Within r2SCAN+rVV10 shifted to the HSE06 gap, BaAgBiS3 (space group P2_1/m) is found to have a computed absorption threshold measured from the band-gap energy of 0.64 eV, a direct optical absorption onset E_onset at 10 μm⁻¹ of 3.18 eV, a direct optical absorption coefficient α at λ = 589 nm of 0.35 per μm and a maximum theoretical PV efficiency for a 0.5-micrometer-thick absorber (direct absorption only) of 11.6 %. Within r2SCAN+rVV10 shifted to the HSE06 gap, CaYBiSe4 (space group P2/m) is found to have a computed absorption threshold measured from the band-gap energy of 1.09 eV, a direct optical absorption onset E_onset at 10 μm⁻¹ of 3.30 eV, a direct optical absorption coefficient α at λ = 589 nm of 0.0093 per μm and a maximum theoretical PV efficiency for a 0.5-micrometer-thick absorber (direct absorption only) of 4.9 %.